Simulation summary

| Crystal | Symmetry | Theory | Lattice thermal conductivity at 300 K by Slack's formula [W/(m K)] |
|---|---|---|---|
| AlGeO₃ | P3̄1m, No. 162 | Slack's formula on r2SCAN's elastic constants | 12.8 |